DFT results

Crystal  Symmetry  Theory  Result
rock-salt YSb  Fm-3m  RPBE  volume of the unit cell (Z = 4) 245.7 Å³
SnZrBa2O6  P4/mmm  r2SCAN  conventional cell volume (10 atoms) 145.2 Å³; volume per atom 14.52 Å³
InRh2Mn  P4/mmm  SevenNet-0 (machine-learned potential)  cell volume V 62.30 Å³; number of formula units Z 1
OsF4  Fdd2  r²SCAN+rVV10  volume of the unit cell 506.8 Å³; number of atoms in the cell 40
InMg4LiO6  Cmmm  r²SCAN+rVV10  volume of the unit cell 231.8 Å³; number of atoms in the cell 24
Li4ICl3  I-42m  r²SCANh  cell volume V 371.2 Å³; number of formula units Z 2
U2AsP  R-3m  PBE  cell volume (hexagonal axes) 273.5 Å³; number of formula units Z 3
MgGe14MoO32  Cmmm  r²SCAN+rVV10  unit cell volume (Z = 2) 906.2 Å³; volume per atom 9.440 Å³
Y6O  Pnma  r2SCAN  volume of the unit cell (28 atoms) 781.2 Å³
WTa3  Pm-3n  r2SCAN  unit cell volume 142.2 Å³; number of atoms in the cell 8
Pb3GeSn2  Cm  PBE  unit cell volume (Z = 2) 454.7 Å³; volume per atom 37.89 Å³
Rh8IrRuV2  C2/m  HSE06  unit cell volume (24 atoms) 320.6 Å³
NbTiO4  P-4m2  PBE  unit cell volume (Z = 1) 63.35 Å³; volume per atom 10.56 Å³
Ag2KCs3P2  Pm  r2SCAN  unit-cell volume 268.6 Å³; number of formula units Z 1
HfZrRuRh  F-43m  r2SCAN  volume of the unit cell 275.8 Å³; number of formula units Z 4
GaZn2Hf  F222  PBEsol  volume of the unit cell 260.2 Å³; number of formula units Z 4